r²SCAN predicts that hexagonal MnIr₃ (space group P6₃/mmc, hexagonal) has a shear modulus of 132 GPa and a Young's modulus of 342 GPa.
r²SCAN gives monoclinic ScAu₈Al₂ (space group C2/m, monoclinic) a mean Bader charge (Sc) of 1.72 e, a mean Bader charge (Au) of -0.69 e and a mean Bader charge (Al) of 1.89 e.
r2SCAN+rVV10 gives P-6m2 WN(0001) on Pbca HfO2(011) (remark: this method failed a lab check: work of separation) a work of separation of 2.17 J/m².
r2SCAN+rVV10 predicts that tetragonal Rb₃ZnCl₅ (space group I4/mcm, tetragonal) has an electron density of states mass of 0.45 m_e, an effective density of conduction states at 300 K of 7.6e+18 per cm³, a distance to the next conduction band of 1.34 eV, a hole mass of 7.0 m_e, a hole density of states mass of 9.5 m_e and an effective density of valence states at 300 K of 7.3e+20 per cm³.
r²SCAN gives orthorhombic Zr₃FeIr₂ (space group Cmmm, orthorhombic) a net magnetic moment of 0.2 μB/atom.
In the lab, unstrained SiC (6H, P63mc) shows a static permittivity of 9.7 (298 K). GGA-PBEsol gives 6H-SiC ((101̄0) biaxial strain, ε_∥ = +1%, ε_⊥ = 0) a static dielectric constant of 11.
r²SCAN predicts that the Ge(001)–Lu₅Si₃ interface has an interface energy of 0.13 J/m².
r2SCAN+rVV10 shifted to the HSE06 gap predicts that Hg2AsBr (space group Pmma) has a refractive index at long wavelengths of 2.91, an electronic permittivity of 8.45, a refractive index at 589 nm of 3.74, a birefringence at long wavelengths of 0.818, a birefringence at 589 nm of 2.178 and an onset of direct absorption at 1 per μm of 1.28 eV.
r2SCAN with spin–orbit coupling gives tetragonal Ag₂MgSiTe₄ (space group I4̄2m, tetragonal) (remark: The undoped crystal's own electrons and holes change the coefficient by 10 μV/K or more up to 10¹⁸ per cm³ at 900 K, and the second set's often at heavier doping and lower temperature too. Those values hang on the gap, and on giving electrons and holes the same relaxation time. r2SCAN usually makes a gap too narrow. HSE06 gives these bands a gap of 1.22 eV) a undoped Seebeck coefficient (600 K) of -288 μV/K and a undoped Seebeck coefficient (900 K) of -129 μV/K.
r²SCAN gives orthorhombic Hf₃Ni₂Si₃ (space group Cmcm, orthorhombic) a share of the positive part of the expansion at 300 K that modes with a negative Grüneisen parameter cancel, by r2SCAN of 0.00 %, a mean linear thermal expansion at 300 K in the full quasi-harmonic approximation by r2SCAN of 8.2 10⁻⁶/K and a mismatch between 21 × 10⁻⁶/K and the mean linear thermal expansion at 300 K by r2SCAN of 13.0 10⁻⁶/K.
r2SCAN with HSE06 band edges predicts that Ag_Zn in tetragonal AgZn₂GaO₄ (space group I4̄2m, tetragonal) (chemical potential limit: equilibrium with host decomposition phases) has a formation energy with Fermi level in mid gap of 0.81 eV.
r2SCAN+rVV10 with HSE06 band edges gives Seᵢ in trigonal Zn₂TeSe (space group P3m1, trigonal) (defect formation energy minimized over growth conditions) (remark: further charges may be stable) a formation energy with Fermi level in mid gap of 2.33 eV.
GFN1-xTB (tight binding) predicts that monoclinic WMo₂S₂Se₄ (space group Cm, monoclinic) (uniaxial strain ∥ [010]: +2.4%) has a lowest optical phonon at the zone centre (negative if imaginary) of 78.51 cm⁻¹.
r²SCAN gives orthorhombic Ni₂Pd₄As₃ (space group Amm2, orthorhombic) a resistivity times mean free path along worst axis of 14.3 ×10⁻¹⁶ Ω m².
r²SCAN gives tetragonal V₄MoMn₅ (space group P4/mmm, tetragonal) a mean interband ε2 from 800 to 2500 nm of 32.
r2SCAN+U gives CaLaCoRuO6 (space group P21) a formation energy of -2.4 eV/atom.